Simulation summary

r²SCAN gives a TiMnH(0 0 1) slab (space group No. 51) a surface energy per unit area of 1.74 J/m².